CaLaPS (R3m) by r2SCAN+rVV10 (remark: without LO-TO splitting) => highest phonon wavenumber at q = 0 (without LO–TO splitting) 280 cm^-1